Simulation summary

AlC₂Sr (space group C2/m) was studied in r2SCAN meta-GGA, where its unit cell volume equals 249.1 Å³ and its number of atoms in the cell equals 16.
Ag₉Au₂La₃ (space group Immm) was studied in r2SCAN meta-GGA, where its unit-cell volume (28 atoms) equals 618.0 Å³.
AuLiS₂ (space group Cm) was studied in DFT (PBE), where its unit cell volume equals 175.2 Å³ and its number of formula units Z equals 2.
O₆PaTeTl (space group P3̄1c) was studied in r2SCAN meta-GGA, where its unit cell volume (Z = 2) equals 329.2 Å³.
HfSe₆TiZr (space group R3) was studied in DFT-LDA, where its cell volume V (hexagonal axes, Z = 3) equals 606.0 Å³.
Within PET-MAD-S 1.6 (machine-learned potential), NiSi2 (space group Fm-3m) is found to have a unit cell volume (Z = 4) of 154.9 Å³.
9R lithium was studied in r2SCAN meta-GGA, where its volume of the conventional unit cell (hexagonal axes) equals 189.5 Å³ and its number of atoms in the cell equals 9.
ZrTiMoCo (space group P4mm) was studied in DFT (PBEsol), where its unit-cell volume (4 atoms) equals 61.62 Å³.
Within r2SCAN meta-GGA, HMgPd (space group P2₁3) is found to have a conventional cell volume of 141.7 Å³ and a number of atoms in the cell of 12.
Within PET-OMat-S (machine-learned potential), AlCCoFe₂ (space group P4/mmm) is found to have a volume of the unit cell of 51.83 Å³ and a number of atoms in the cell of 5.
Within HSE06 hybrid DFT, BiCdCl₆K (space group P312) is found to have a unit cell volume of 291.9 Å³ and a number of atoms in the cell of 9.
thorium brannerite (ThTi₂O₆) was studied in r2SCAN+D4, where its unit-cell volume equals 230.4 Å³ and its number of atoms in the cell equals 18.
zinc metastannate (ZnSnO₃) (space group R3c) was studied in SevenNet-l3i5 (machine-learned potential), where its unit-cell volume (hexagonal axes, 30 atoms) equals 352.4 Å³.
Within r2SCAN+rVV10, BaLa₂MgSe₅ (space group Pnma) is found to have a volume of the unit cell (36 atoms) of 1048 Å³.
F₆LiRb₂Sc (space group P4/mmm) was studied in r2SCAN meta-GGA, where its unit cell volume (Z = 1) equals 146.9 Å³ and its volume per atom equals 14.69 Å³.
Within r2SCAN meta-GGA, wurtzite AlP (space group P63mc) is found to have a conventional cell volume (Z = 2) of 82.40 Å³ and a volume per atom of 20.60 Å³.
Within DFT (PBEsol), In₂MgTe (space group I4/mmm) is found to have a cell volume (Z = 2) of 219.2 Å³.
AgAlCd₂S₄ (space group I4̄2m) was studied in r2SCAN meta-GGA, where its unit cell volume equals 371.4 Å³, its number of formula units Z equals 2 and its volume per atom equals 23.21 Å³.
Si2GeN4 (space group P21/m) was studied in DFT (PBE), where its unit-cell volume (14 atoms) equals 157.9 Å³ and its volume per atom equals 11.28 Å³.
Within DFT (PBE), In₆IrO₈Si₂ (space group Fm3̄m) is found to have a unit cell volume (Z = 4) of 1041 Å³.
As₃Cd₂KMg₂ (space group R3̄m) was studied in DFT-LDA, where its unit cell volume (hexagonal axes) equals 578.8 Å³ and its number of atoms in the cell equals 24.
Au₂BaO₂ (space group I4/mmm) was studied in r2SCAN meta-GGA, where its unit cell volume equals 639.4 Å³, its number of formula units Z equals 4 and its volume per atom equals 31.97 Å³.
Ag₃Au₄Cd₂ (space group C2/m) was studied in r2SCAN meta-GGA, where its cell volume V equals 322.0 Å³ and its number of atoms in the cell equals 18.
Within r2SCAN meta-GGA, dihafnium nitride (Hf₂N) (space group Pnnm) is found to have a unit-cell volume (6 atoms) of 91.90 Å³.
silver aluminum selenide (AgAlSe₂) (space group R3̄m) was studied in DFT-LDA, where its unit cell volume (hexagonal axes, Z = 3) equals 228.0 Å³ and its volume per atom equals 19.00 Å³.
CrO₄Ru (space group I4₁md) was studied in r2SCANh, where its cell volume V equals 243.8 Å³ and its number of formula units Z equals 4.
Ba₂FN (space group I4₁/amd) was studied in r2SCAN meta-GGA, where its volume of the conventional unit cell (Z = 4) equals 370.7 Å³.
BiScSe₅Sn₂ (space group Cmc2₁) was studied in PET-OMAD-S (machine-learned potential), where its unit-cell volume (Z = 4) equals 989.3 Å³.
Within DFT (PBEsol), CaAu2Si2 (space group I4/mmm) is found to have a cell volume V (Z = 2) of 185.2 Å³.
Ca₁₄H₄O₃₈Ti₁₃ (space group Pm) was studied in r2SCAN+U, where its unit cell volume equals 786.6 Å³ and its number of formula units Z equals 1.
HfO₄Sn (space group P4̄m2) was studied in DFT (PBE), where its unit-cell volume (6 atoms) equals 70.03 Å³ and its volume per atom equals 11.67 Å³.
Mg2Cu3Bi (space group R-3m) was studied in HISS, where its unit cell volume (hexagonal axes, Z = 3) equals 335.2 Å³.